* orthorhombic Mn5Al (space group #65): r2SCAN+DMFT at 600 K with a fixed double counting, paramagnetic paramagnetic DMFT band gap 0.0 eV, highest DMFT-calculated instantaneous local moment along the quantization axis 3.08 μ_B